Computed values

Ba$_{12}$Au$_{6}$Zn (space group Im$\bar{3}$, no. 204) by r2SCAN => hull distance 49 meV/atom, cohesive energy of the solid 2.94 eV per atom, N(E$_{F}$) 0.92 per eV per atom, γ$_{band}$ 41.2 mJ/(mol K²), mass per unit volume 6.02 g/cm³, formation energy per atom including spin-orbit coupling -0.498 eV per atom
K4LaNb5O15 (space group C2/m) by r2SCAN => hull distance 0.0 meV/atom, cohesive energy of the solid 6.18 eV per atom, N(E$_{F}$) 0.17 per eV per atom, γ$_{band}$ 10.0 mJ/(mol K²), mass per unit volume 5.15 g/cm³
La$_{4}$Zn$_{3}$Al (space group R$\bar{3}$m, no. 166) by r2SCAN => hull distance 24 meV/atom, cohesive energy of the solid 3.31 eV per atom, N(E$_{F}$) 1.06 per eV per atom, γ$_{band}$ 20.00 mJ/(mol K²), mass per unit volume 6.03 g/cm³
ScNi$_{6}$As$_{4}$ (space group P$\bar{6}$m2, no. 187) by r2SCAN => hull distance 53 meV/atom, cohesive energy of the solid 4.41 eV per atom, N(E$_{F}$) 0.46 per eV per atom, γ$_{band}$ 12.1 mJ/(mol K²), mass per unit volume 7.91 g/cm³
Ca$_{4}$In$_{3}$Ge (space group P4/mmm, no. 123) by r2SCAN => hull distance 74 meV/atom, cohesive energy of the solid 2.99 eV per atom, N(E$_{F}$) 0.43 per eV per atom, γ$_{band}$ 8.16 mJ/(mol K²), mass per unit volume 4.42 g/cm³
Sc$_{2}$OsTl (space group P4/mmm, no. 123) by r2SCAN => hull distance 0.0 meV/atom, cohesive energy of the solid 5.06 eV per atom, N(E$_{F}$) 0.31 per eV per atom, γ$_{band}$ 2.88 mJ/(mol K²), mass per unit volume 10.19 g/cm³, formation energy per atom including spin-orbit coupling -0.506 eV per atom
Ca$_{6}$Mg$_{2}$N (space group Fm$\bar{3}$m, no. 225) by r2SCAN => hull distance 0.0 meV/atom, cohesive energy of the solid 2.66 eV per atom, N(E$_{F}$) 0.62 per eV per atom, γ$_{band}$ 13.05 mJ/(mol K²), mass per unit volume 1.83 g/cm³
Ru$_{2}$VSi (space group Fm$\bar{3}$m, no. 225) by r2SCAN => hull distance 0.0 meV/atom, cohesive energy of the solid 6.13 eV per atom, N(E$_{F}$) 0.51 per eV per atom, γ$_{band}$ 4.84 mJ/(mol K²), mass per unit volume 9.11 g/cm³